WMnPt₆ in P4/mmm, tetragonal was studied in r2SCAN meta-GGA, where its maximum integrated spin magnetization within an atomic sphere equals 4.24 Bohr magnetons.
Within HSE06 hybrid DFT, GdMgRuB₆ in Pbam, orthorhombic is found to have a calculated energy gap of 0.53 eV.
W₂RhPt₃ in Pmm2, orthorhombic was studied in r2SCAN meta-GGA, where its bulk modulus B0 equals 315 GPa.
Within r²SCAN+rVV10, ZnBeTe₂ in P3m1, trigonal is found to have a modulus of elasticity in shear of 31.5 GPa, an elastic modulus (E) of 79.4 GPa, a Poisson's ratio (μ) of 0.26, a density of 5.42 g cm⁻³, a B of 55.4 GPa and an AU of 0.26.
MgMnCr₂Se₆ in R3, rhombohedral was studied in r2SCAN meta-GGA, where its EFG Vzz (Mg) equals 0.28 ×10²¹ V/m², its Mg quadrupolar asymmetry parameter ηQ equals 0.00, its magnitude of the Mg quadrupole coupling constant equals 1.37 MHz, its highest nuclear quadrupole resonance frequency of magnesium equals 0.411 MHz and its EFG Vzz (Mn) equals -0.03 ×10²¹ V/m².
Within r²SCAN+rVV10, Fd-3m ZrMo2(110) on Im-3m Cr(110) is found to have an ideal work of separation of 4.35 J m⁻², a closest atomic contact across the interface of 2.62 Å and a CPD of -0.574 eV.
Within HSE06 with spin–orbit coupling, CB electrons in K₃NO₄ in Pnma, orthorhombic is found to have a Seebeck coefficient at 900 K and a carrier concentration of 1e+18 cm⁻³ of -563 uV/K, a Seebeck coefficient at 900 K and a carrier concentration of 1e+19 cm⁻³ of -366 uV/K and a Seebeck coefficient at 900 K and a carrier concentration of 1e+20 cm⁻³ of -180 uV/K.
Within PET-OMAD-S (machine-learned potential), Pb3HgSTe3 in R3m is found to have a wavenumber of the lowest-lying optical phonon at the Brillouin zone centre (negative if imaginary) of 35.60 cm^-1.
Within HSE06 hybrid DFT, Fr₂AmBr₄ in I4/mmm, tetragonal is found to have a calculated direct band gap of 1.85 eV.
Within r²SCAN+U+rVV10, Li₃Tl₃CrBr₈ in C2/m, monoclinic is found to have a saturation magnetization of 0.11 T.
I2Br in C2 (+0.5% uniaxial strain along [100]) was studied in HSE06+D3 (remark: doubtful: it relaxed to a cell whose proportions differ from the given one's by over 8%), where its conduction-band effective mass equals 1.00 mₑ.
CrZrTiO₆ in P4₂nm, tetragonal was studied in r²SCAN with spin–orbit coupling, where its orbital moment of Cr for c-axis magnetisation equals -0.035 Bohr magnetons and its m_orb(Cr) for M ∥ a equals -0.033 Bohr magnetons.
Within GGA-PBEsol, Cs₂KCrBrCl₅ in I4mm, tetragonal (remark: doubtful) is found to have a directional harmonic mean hole mass ⟨1/mh*⟩⁻¹ of 4.983 mₑ.
Within r2SCAN meta-GGA, Sc2Zr3In3 in Pmmm is found to have a mean Bader atomic volume of scandium of 13.2 Å³, a mean Bader atomic volume of zirconium of 21.9 Å³ and a mean Bader atomic volume of indium of 28.9 Å³.
Within r²SCAN+rVV10, melt-quenched amorphous Al₀.₃₂La₀.₃₁Si₀.₂₅Zr₀.₁₂O₁.₆₈₅ (remark: a learned potential made the glass) is found to have a density of 4.41 g cm⁻³.
SrPd(SeO₃)₂ in C2/c, monoclinic was studied in r2SCAN meta-GGA, where its electron DOS mass mde equals 15 mₑ, its CB effective density of states at 300 K equals 1.5e+21 per cm³, its energy of the next conduction band above the lowest one equals 0.00 eV, its valence-band hole effective mass equals 2.0 mₑ, its hole DOS effective mass equals 2.0 mₑ and its 300 K effective density of valence-band states NV equals 7.3e+19 per cm³.
Mo₁₆AgAu in C2/m, monoclinic ([100] axis strained uniaxially by -1.6%) was studied in GGA-PBEsol, where its average DOS within approximately ±0.4 eV of the Fermi level equals 0.860 states/eV per atom, its elastic strain energy equals 1.396 meV/atom and its applied uniaxial stress (σ > 0 for tension) equals -1.801 GPa.
Within r²SCAN with spin–orbit coupling, BiSiTe3 in R-3 (remark: The undoped crystal's own electrons and holes change the coefficient by 10 μV/K or more up to 10¹⁹ per cm³ at 600 K and up to 10¹⁹ at 900 K, and the second set's often at heavier doping and lower temperature too. Those values, of which some even have their sign reversed, hang on the gap, and on giving electrons and holes the same relaxation time. r2SCAN usually makes a gap too narrow. HSE06 gives these bands a gap of 0.39 eV) is found to have a Seebeck coefficient S of the undoped material at 300 K of -254 uV/K, a Seebeck coefficient S of the undoped material at 600 K of -128 uV/K and a Seebeck coefficient S of the undoped material at 900 K of -59 uV/K.
Within GGA-PBEsol, La₂Y₂PSbBi₂ in P2/m, monoclinic ((100) biaxial strain, ε∥ = +2.4%, ε⊥ = 0) is found to have an average DOS within approximately ±0.2 eV of the Fermi level of 0.176 states/eV per atom, an elastic strain energy of 14.35 meV/atom and an average of the two in-plane principal stresses (tension taken as positive) of 3.036 GPa.
Within r2SCAN meta-GGA, Zr₄MnPd₃ in P4/mmm, tetragonal (remark: metallic, and in good metals electrons carry most of the heat) is found to have a ratio of bulk modulus to shear modulus of 4.04, a longitudinal elastic wave velocity (vl) of 4.46 km s⁻¹, a vt of 1.93 km s⁻¹, an average speed of sound of 2.18 km s⁻¹, a Debye temp. of 245 K and a lower limit of lattice thermal conductivity of 0.66 W/mK.
Within r2SCAN meta-GGA, Co₅PtS₈ in F-43m, cubic is found to have a R(450 nm) of 43 %, a R(550 nm) of 44 %, a R(633 nm) of 45 % and a R(650 nm) of 45 %.
In₂Ga₂PSb₃ in P3m1, trigonal (6 GPa) was studied in LAK, where its calculated energy gap equals 0.00 eV.
Sr2MgP2 in Cmc21 was studied in GGA-PBEsol, where its conduction-band effective mass equals 0.36 mₑ.
Within r²SCAN+rVV10, HfTi₂S₆ in P-31m, trigonal is found to have a Hf-projected ⟨ωph⟩ of 108 cm^-1, a Ti-projected ⟨ωph⟩ of 196 cm^-1 and a S-projected ⟨ωph⟩ of 258 cm^-1.
Al3InSe4 in Pm-3m (-0.8% uniaxial strain along [110]) was studied in r2SCAN meta-GGA, where its wavenumber of the lowest-lying optical phonon at the Brillouin zone centre (negative if imaginary) equals 28.35 cm^-1.
Sc₃Au₃Sb₄ in I-43d, cubic was studied in r2SCAN meta-GGA, where its average volume per atom equals 22.4 Å^3/atom.
Within HSE06 hybrid DFT, Sn₄O₅ in I4/m, tetragonal is found to have a calculated energy gap of 0.00 eV.
CsZn₄(BO₃)(PO₄)₂ in P2₁/m, monoclinic was studied in r2SCAN meta-GGA, where its hole effective mass at 2° from the a axis equals 4.3 mₑ, its effective mass of holes in the b direction equals 11 mₑ and its hole effective mass at 2° from the c* axis equals 20 mₑ.
Within r²SCAN+U with the gap of HSE06, with independent particles, AlV₃O₉ in C2/c, monoclinic is found to have a 365 nm k value of the film of 0.00 and an index of refraction of the film at 365 nm of 2.30.
Within r²SCAN+DMFT at 600 K with a fixed double counting, paramagnetic, Zr₂Mn₃Si in P6₃/mmc, hexagonal (double counting: fixed, bands: r2scan, kelvin: 600) is found to have a paramagnetic DMFT band gap of 0.0 eV, a long-lived local magnetic moment (DMFT) of 1.24 Bohr magnetons and an instantaneous local moment (DFT+DMFT) of 2.39 Bohr magnetons.
Within revPBE+D3, rock-salt CaSe in Fm-3m is found to have an a of 5.848 Å. Measurements on it find a = 5.91 Å (rocksalt).
Within HSE06 hybrid DFT, Sr₂SnSi₂ in Cmmm, orthorhombic is found to have a calculated energy gap of 0.00 eV.